Computed values

Within r2SCAN+rVV10 with HSE06 band edges, a LaScO<sub>3</sub>(100)/Mg<sub>2</sub>Ge(110) heterostructure is found to have a VBO (LaScO<sub>3</sub> − Mg<sub>2</sub>Ge) of -4.35 eV and a CBO (LaScO<sub>3</sub> − Mg<sub>2</sub>Ge) of 1.07 eV.
C2/m In2Si2O7(010) on P-4m2 HgCdTe2(100) [zincblende (110)] was studied in r2SCAN+rVV10 with HSE06 band edges, where its VBO (In<sub>2</sub>Si<sub>2</sub>O<sub>7</sub> − HgCdTe<sub>2</sub>) equals -2.94 eV and its CBO (In<sub>2</sub>Si<sub>2</sub>O<sub>7</sub> − HgCdTe<sub>2</sub>) equals 1.41 eV.
Within r2SCAN+rVV10 with HSE06 band edges, an orthorhombic SrZrO<sub>3</sub>(010)/As<sub>2</sub>Se<sub>3</sub>(010) heterostructure is found to have a VBO (SrZrO<sub>3</sub> − As<sub>2</sub>Se<sub>3</sub>) of -0.90 eV and a CBO (SrZrO<sub>3</sub> − As<sub>2</sub>Se<sub>3</sub>) of 2.44 eV.
an YF<sub>3</sub>(010)/BaBiO<sub>3</sub>(010) heterostructure was studied in r2SCAN+rVV10 with HSE06 band edges, where its VBO (YF<sub>3</sub> − BaBiO<sub>3</sub>) equals -4.46 eV and its CBO (YF<sub>3</sub> − BaBiO<sub>3</sub>) equals 5.26 eV.
Within r2SCAN+rVV10 with HSE06 band edges, a BP(100)/SrS<sub>2</sub>(001) heterostructure is found to have a VBO (BP − SrS<sub>2</sub>) of 0.86 eV and a CBO (BP − SrS<sub>2</sub>) of 0.43 eV.
a CdSnP<sub>2</sub>(101)/CdSiAs<sub>2</sub>(101) heterostructure was studied in r2SCAN+rVV10 (remark: not checked against measurements), where its VBO (CdSnP<sub>2</sub> − CdSiAs<sub>2</sub>) equals -0.13 eV and its CBO (CdSnP<sub>2</sub> − CdSiAs<sub>2</sub>) equals -0.41 eV.
a BeO(11-20)/BAs(110) heterostructure was studied in r2SCAN+rVV10 with HSE06 band edges, where its VBO (BeO − BAs) equals -4.47 eV and its CBO (BeO − BAs) equals 3.37 eV.
Measurements on the interface of AlAs with ZnSe find a valence band offset of 0.2 eV (in size, (001) face, Se-rich interface). a ZnSe(100)/AlAs(100) heterostructure, lattice match 2 was studied in r2SCAN+rVV10, where its VBO (ZnSe − AlAs) equals -0.02 eV.
a PbS(111)/GaGeTe(0001) heterostructure was studied in r2SCAN+rVV10 with HSE06 band edges, where its VBO (PbS − GaGeTe) equals 0.530 eV.
a MoSe<sub>2</sub>(0001)/AgYTe<sub>2</sub>(100) heterostructure was studied in r2SCAN+rVV10 with HSE06 band edges, where its VBO (MoSe<sub>2</sub> − AgYTe<sub>2</sub>) equals 0.662 eV and its CBO (MoSe<sub>2</sub> − AgYTe<sub>2</sub>) equals 0.626 eV.
Within r2SCAN+rVV10 with HSE06 band edges, C2/c ZnSiO3(100) on P312 SrGeTeO6(0001) is found to have a VBO (ZnSiO<sub>3</sub> − SrGeTeO<sub>6</sub>) of 1.34 eV and a CBO (ZnSiO<sub>3</sub> − SrGeTeO<sub>6</sub>) of 1.65 eV.
Within r2SCAN+rVV10, an AgInSe<sub>2</sub>(110)/InGaAs<sub>2</sub>(100) [zincblende (110)] heterostructure (remark: not checked against measurements) is found to have a VBO (AgInSe<sub>2</sub> − InGaAs<sub>2</sub>) of -0.43 eV and a CBO (AgInSe<sub>2</sub> − InGaAs<sub>2</sub>) of -0.32 eV.